Task: estimate the r2SCAN+rVV10 result for the Bi2SiO5(100)/Cu2ZnSnS4(100) interface, fit 2.
Answer: shortest interatomic distance across the interface 2.07 Å

Task: estimate the r2SCAN result for tetragonal TaGeSb (space group P4/nmm).
Answer: calculated band gap E_g 0.00 eV

Task: estimate the r2SCAN + SOC result for KMoO3F (space group P21/m).
Answer: spin splitting ΔE_VB 0.00 meV, k-linear spin-splitting coefficient of the valence band 0.00 eV Å, spin-orbit-induced spin splitting in the conduction band 0.00 meV and CB spin-splitting coefficient α 0.00 eV Å

Task: estimate the r2SCAN+rVV10 result for the Ti2O3(0001)/PbS(111) interface.
Answer: shortest interatomic distance across the interface 2.27 Å